DFT results

With PBE0, we obtain for IrNaTe2 [P6_3/mmc, hexagonal] (+1.5% (0001) biaxial strain) (remark: without LO-TO splitting) a highest Γ-point phonon frequency of 183 cm^-1.

Calculations on MoW2S6 [Cm, monoclinic] (+1.2% (001) biaxial strain) with r2SCAN+D3(BJ) (remark: without LO-TO splitting) yield a highest Γ-point phonon frequency of 453 cm^-1.

Calculations on Al3CuCa2 [R-3m, rhombohedral] with MACE-MPA-0 (machine-learned potential) (remark: without LO-TO splitting) yield a highest Γ-point phonon frequency of 287 cm^-1.

Calculations on Mn6N [P-31m, trigonal] (+0.8% (0001) biaxial strain) with HSE06 (remark: without LO-TO splitting) yield a highest Γ-point phonon frequency of 653 cm^-1.

With r2SCAN, we obtain for Cd2ZnSe3 [Cc, monoclinic] (remark: without LO-TO splitting) a highest Γ-point phonon frequency of 207 cm^-1.

Calculations on Ni6Fe5Mn [C2/m, monoclinic] with PET-OMat-S (machine-learned potential) (remark: without LO-TO splitting) yield a highest Γ-point phonon frequency of 295 cm^-1.

Calculations on PdSrGe3 [I4mm, tetragonal] (under 5 GPa) with HSE06 (remark: without LO-TO splitting) yield a highest Γ-point phonon frequency of 233 cm^-1.

Calculations on SnBaS2 [Pm, monoclinic] with r2SCAN+rVV10 (remark: without LO-TO splitting) yield a highest Γ-point phonon frequency of 302 cm^-1.

Calculations on VBaN2 [P4/nmm, tetragonal] with r2SCAN (remark: without LO-TO splitting) yield a highest Γ-point phonon frequency of 758 cm^-1.

Calculations on ZnPb3Te4 [R-3m, rhombohedral] with PBEsol (remark: without LO-TO splitting) yield a highest Γ-point phonon frequency of 123 cm^-1.

Calculations on Al3CoTi2 [R-3m, rhombohedral] with SevenNet-l3i5 (machine-learned potential) (remark: without LO-TO splitting) yield a highest Γ-point phonon frequency of 595 cm^-1.

With r2SCAN, we obtain for Al3Cu2 [P-3m1, trigonal] (remark: without LO-TO splitting) a highest Γ-point phonon frequency of 360 cm^-1.

Calculations on AlZnCuTi [Pmmm, orthorhombic] (lattice fixed to that of TiAuZnAl) with PBEsol (remark: without LO-TO splitting) yield a highest Γ-point phonon frequency of 320 cm^-1.

With PBEsol, we obtain for ordered BeCdZn0.5Hg0.5S3 [Cm, monoclinic] (+2.25% shear, axes [100] and [010]) (remark: without LO-TO splitting) a highest Γ-point phonon frequency of 598 cm^-1.

With r2SCAN+U, we obtain for CoGa2O4 [Fd-3m] (remark: without LO-TO splitting) a highest Γ-point phonon frequency of 712 cm^-1.

With PET-OMat-S (machine-learned potential), we obtain for InCuNi2 [P4/mmm, tetragonal] (remark: without LO-TO splitting) a highest Γ-point phonon frequency of 240 cm^-1.